First-principles data

[HSE06] zincblende InP, P–P defect pair (P_In–P_In): complex binding energy (positive = bound) for p-type limit, EF = Ev = -0.97 eV, complex binding energy (positive = bound) for EF = Ev + Eg/2 = 0.38 eV, complex binding energy (positive = bound) for n-type limit, EF = Ec = 1.04 eV, complex binding energy (positive = bound) for neutral defects = 0.92 eV
[HSE06] InGaZnO4 (#10), F–F defect pair (F_i–F_i), an ordered alloy (remark: F_i can rearrange into a lower defect): complex binding energy (positive = bound) for (F_i–F_i)^0 from F_i^0 + F_i^0 = 2.57 eV, complex binding energy (positive = bound) for (F_i–F_i)^2- from F_i^- + F_i^- = 0.48 eV
[r2SCAN] MgO (#225), vacancy–N defect pair (Vac_Mg–N_O) (remark: N_O–v_Mg(+5) may not be converged; N_O–v_Mg can rearrange into a lower defect; N_O(+4) may not be converged): complex binding energy (positive = bound) for (N_O–Vac_Mg)^5+ from N_O^4+ + Vac_Mg^+ = 3.86 eV
[HSE06] h-BN, vacancy–Be defect pair (Vac_B–Be_B) (remark: Be_B–v_B(0) can rearrange into a lower defect; Be_B–v_B(0) has rearranged away from the named sites; Be_B–v_B can rearrange into a lower defect; v_B can rearrange into a lower defect): complex binding energy (positive = bound) for p-type limit, EF = Ev = 2.35 eV, complex binding energy (positive = bound) for neutral defects = 2.35 eV
[HSE06] monoclinic HfO2, La–In defect pair (La_Hf–In_Hf) (remark: the host may rearrange around In_Hf–La_Hf(0)): complex binding energy (positive = bound) for (In_Hf–La_Hf)^0 from In_Hf^0 + La_Hf^0 = 1.23 eV
[HSE06] cubic AlAs, H–C defect pair (H_i–C_As): complex binding energy (positive = bound) for p-type limit, EF = Ev = 1.22 eV, complex binding energy (positive = bound) for EF = Ev + Eg/2 = 1.20 eV, complex binding energy (positive = bound) for n-type limit, EF = Ec = -0.02 eV, complex binding energy (positive = bound) for neutral defects = 2.82 eV
[r2SCAN] 4H-SiC, Ga–B defect pair (Ga_Si–B_Si): complex binding energy (positive = bound) for (B_Si–Ga_Si)^2- from B_Si^- + Ga_Si^- = -0.44 eV
[HSE06] monoclinic ZrO2, Ti–N defect pair (Ti_Zr–N_O) (remark: N_O–Ti_Zr(+7) may not be converged; the host may rearrange around Ti_Zr(+2)): complex binding energy (positive = bound) for (N_O–Ti_Zr)^7+ from N_O^5+ + Ti_Zr^2+ = 0.98 eV
[HSE06] CuAu-type InGaAs2, vacancy–Be defect pair (Vac_In–Be_Ga), an ordered alloy (remark: Be_Ga–v_In can rearrange into a lower defect; v_In can rearrange into a lower defect): complex binding energy (positive = bound) for (Be_Ga–Vac_In)^2- from Be_Ga^- + Vac_In^- = -0.19 eV
[HSE06] alpha-Al2O3, Y–N defect pair (Y_Al–N_O) (remark: the host may rearrange around N_O–Y_Al(+3)): complex binding energy (positive = bound) for (N_O–Y_Al)^3+ from N_O^3+ + Y_Al^0 = 0.78 eV
[HSE06] HfZrO4 (#7), oxygen–hafnium divacancy (Vac_O–Vac_Hf), an ordered alloy (remark: the host may rearrange around v_Hf–v_O(+2); a lower state of v_Hf–v_O(+2) may be missing; v_Hf(0) can rearrange into a lower defect; the host may rearrange around v_Hf(0); v_Hf can rearrange into a lower defect): complex binding energy (positive = bound) for (Vac_Hf–Vac_O)^2+ from Vac_Hf^0 + Vac_O^2+ = 1.43 eV
[HSE06] ZnTe (F-43m), vacancy of Te next to a vacancy of Te (remark: v_Te–v_Te can rearrange into a lower defect; v_Te can rearrange into a lower defect): complex binding energy (positive = bound) for p-type limit, EF = Ev = -1.28 eV, complex binding energy (positive = bound) for EF = Ev + Eg/2 = 0.55 eV, complex binding energy (positive = bound) for n-type limit, EF = Ec = 0.55 eV, complex binding energy (positive = bound) for neutral defects = 0.55 eV